## ZrTa2C3 (C2/c)
DFT (r2SCAN) results
volume of the unit cell (48 atoms): 560.2 Å³

## SrCa3AgPd3 (Pmm2)
MACE-MPA-0 (machine-learned potential) results
volume of the unit cell: 190.4 Å³
number of atoms in the cell: 8

## MgZn4S5 (P3m1)
DFT (r2SCAN) results
volume of the unit cell (20 atoms): 403.8 Å³

## Cs2PbCdBr3Cl3 (Cmmm)
PET-OMat-S (machine-learned potential) results
volume of the unit cell: 734.6 Å³
number of formula units Z: 2